First-principles data

| formula | symmetry | method | elastic stiffness constant C11 [GPa] | elastic stiffness constant C12 [GPa] | elastic stiffness constant C13 [GPa] | elastic stiffness constant C22 [GPa] | elastic stiffness constant C23 [GPa] | elastic stiffness constant C33 [GPa] |
|---|---|---|---|---|---|---|---|---|
| Ag2SnSiTe4 | Fmm2, #42 | r2SCAN+rVV10 and r2SCAN | 47.6 | 21.5 | 26.8 | 115 | 34.0 | 40.8 |